Calculated properties

When Pb4CdTe5 (P-6m2) is calculated with r²SCAN, the cell volume V (Z = 2) is 824.7 Å³.